Simulation summary

Formula	Symmetry	Functional	Remark	Formation energy [eV per atom]	observed
cubic Hf4Ir4Bi3Sb	#215	r2SCAN-L	-	-0.7	-
Cd2GeO4	I4/mmm	LDA	doubtful: it includes the strain energy of another functional's geometry	-1.4	-
tetragonal CoMn2N2	#139	r2SCAN	-	-0.4	-
GaBAsSb	P3m1	PET-MAD-S 1.6 (machine-learned potential)	-	0.1	-
C16H14BrCuN2O	P-1	r2SCAN+rVV10	-	-0.1	-
monoclinic CsCdAsO4	#11	r2SCAN	-	-1.6	-
tetragonal UB4	#127	HSE06, corrected for spin-orbit coupling	-	-0.7	formation enthalpy = -245.6 kJ/mol, or -0.50909 eV/atom (298 K)
hexagonal Hf5PdSb3	#193	r2SCAN	-	-0.6	-
orthorhombic TbIrGe	#62	r2SCAN	-	-1.0	-
tetragonal HgAlSe2	#140	r2SCAN+rVV10	-	-0.6	-
cubic NbFeNiAl	#216	r2SCAN	-	-0.3	-
KGaGe2F8	P-1	r2SCAN+rVV10	-	-2.6	-